Calculated properties

Ca4IrRhAg2N2 (I4/mmm, No. 139)
functional: DFT-LDA
cell volume: 357.6 Å³
number of formula units Z: 2

Sn2Zr2CGe3 (R3m, No. 160)
functional: DFT-LDA
cell volume (hexagonal axes, 24 atoms): 561.4 Å³

B2 VRu
functional: r2SCAN meta-GGA
remark: doubtful: a missing or small moment may come from starting with too little spin, or none
cell volume (2 atoms): 26.63 Å³
volume per atom: 13.32 Å³

Y2AlSi2 (C2/m)
functional: PET-OMAD-S (machine-learned potential)
cell volume (Z = 2): 198.3 Å³
volume per atom: 19.83 Å³

C15 HfZn2 (Fd-3m)
functional: DFT (PBE)
cell volume (Z = 8): 396.8 Å³

InGaSe2 (P-3m1, No. 164)
functional: PBE+D3(BJ)
cell volume: 215.4 Å³
number of formula units Z: 2
volume per atom: 26.93 Å³

HgZnTe2 (P-4m2)
functional: r2SCAN meta-GGA
cell volume: 127.3 Å³
number of formula units Z: 1
volume per atom: 31.83 Å³

VNbCP (P-6m2, No. 187)
functional: PET-MAD-S 1.6 (machine-learned potential)
cell volume: 99.19 Å³
number of formula units Z: 2

Sr2AgAsI2 (P63/mmc)
functional: r2SCANh
cell volume: 425.9 Å³
number of formula units Z: 2
volume per atom: 35.49 Å³

AlCu (P3m1)
functional: DFT (PBEsol)
cell volume: 53.94 Å³
number of formula units Z: 2

Hf2RuCu (P4/mmm, No. 123)
functional: DFT (PBEsol)
cell volume (Z = 1): 65.91 Å³

Cs2PdI4Br2 (I4/mmm)
functional: r2SCAN meta-GGA
cell volume: 722.5 Å³
number of atoms in the cell: 18

BaSeI (C2/m)
functional: HSE06 hybrid DFT
cell volume (12 atoms): 481.7 Å³

Ba5In2O2 (C2/m, No. 12)
functional: r2SCAN+rVV10
cell volume (Z = 2): 613.6 Å³
volume per atom: 34.09 Å³

Nd2Ru2Al2C (C2/m, No. 12)
functional: PET-OMat-S (machine-learned potential)
cell volume (Z = 2): 272.3 Å³
volume per atom: 19.45 Å³

ScGaAl2N4 (Cm, No. 8)
functional: HSE06 hybrid DFT
cell volume: 369.8 Å³
number of atoms in the cell: 32
volume per atom: 11.56 Å³

SnGe4STe4 (R3m, No. 160)
functional: rev-vdW-DF2
cell volume (hexagonal axes): 813.6 Å³
number of atoms in the cell: 30

FePt2 (P-3m1)
functional: rVV10
cell volume: 45.57 Å³
number of formula units Z: 1
volume per atom: 15.19 Å³

Na3VO8 (I-42m, No. 121)
functional: MACE-MPA-0 (machine-learned potential)
cell volume (24 atoms): 307.4 Å³
volume per atom: 12.81 Å³

CsAl2F7 (P2/m)
functional: r2SCAN0
cell volume (Z = 1): 146.9 Å³
volume per atom: 14.69 Å³

Cd4Zn6TeS3Se6 (Pm)
functional: DFT (PBEsol)
cell volume: 483.0 Å³
number of atoms in the cell: 20
volume per atom: 24.15 Å³

GdGa2 (P6/mmm, No. 191)
functional: MACE-MPA-0 (machine-learned potential)
cell volume: 64.84 Å³
number of formula units Z: 1

La2GeAs (Cmcm)
functional: r2SCAN+rVV10
cell volume (Z = 4): 455.0 Å³

Zn6S3Se2Te (P3m1, No. 156)
functional: PET-MAD-S 1.6 (machine-learned potential)
cell volume (Z = 1): 264.7 Å³

BiSeBr (Pmmn, No. 59)
functional: r2SCAN+rVV10
cell volume: 191.8 Å³
number of atoms in the cell: 6

Sm3NbO4S3 (Pna21)
functional: r2SCAN meta-GGA
cell volume (Z = 4): 736.1 Å³

TiMoGa6 (P4/mmm, No. 123)
functional: r2SCAN meta-GGA
cell volume: 120.8 Å³
number of formula units Z: 1

Mn4SiTe2 (P4/nmm, No. 129)
functional: r2SCAN+rVV10
cell volume (14 atoms): 323.3 Å³

Ga2AlS4 (R-3m, No. 166)
functional: r2SCAN+rVV10
cell volume (hexagonal axes): 857.2 Å³
number of formula units Z: 6

ordered Hf0.75Zr0.25S2 (R-3m, No. 166)
functional: PET-OMAD-S+D3(BJ) (machine-learned potential)
cell volume (hexagonal axes): 748.8 Å³
number of atoms in the cell: 36

Nd3InSe6 (P2_12_12, No. 18)
functional: r2SCAN meta-GGA
cell volume (40 atoms): 1054 Å³
volume per atom: 26.36 Å³

Sc2SiGeTe6 (R3, No. 146)
functional: rVV10
cell volume (hexagonal axes, 30 atoms): 942.6 Å³